DFT results

PBEsol run on Ru₅Al₂In (Cmmm) finished: heat of formation = -0.1 eV per atom
HSE06+D3 run on monoclinic Nd₂Ti₂O₇ (P2₁) finished: heat of formation = -3.5 eV per atom
r²SCAN run on CaY₃Ir (P2₁/m) finished: heat of formation = -0.4 eV per atom
r2SCAN+rVV10 run on RbTl₅Cl₆ (C2/m) finished: heat of formation = -1.4 eV per atom